Calculated properties

We ran DFT (r2SCAN) on BaO₄Sm₂ [Pnma] and found that its vibrational entropy (50 K) is 17.5 J/(mol K), its vibrational entropy (100 K) is 56.0 J/(mol K), its vibrational entropy (200 K) is 128.8 J/(mol K), its vibrational entropy (298 K) is 185.5 J/(mol K), its vibrational entropy (600 K) is 298.2 J/(mol K) and its vibrational entropy (1000 K) is 385.0 J/(mol K).

When the (100) face of Ni₄Pd [C2/m] (thickness t = 10.8 Å) is calculated with PBEsol+DMFT, the electronic heat capacity coefficient γ is 141.25 mJ/(mol K²).